Simulation summary

Formula; Space group; System; Functional; Result
AgCuSc2Se4; No. 121; +1.5% uniaxial strain along [001], other dimensions held; PBEsol; calculated smallest direct gap 1.318 eV
Ti2PtGe2; C2/m; -; r²SCAN; "real permittivity ε′ at 633 nm 1.2; optical dielectric constant (imaginary part, 633 nm) 22"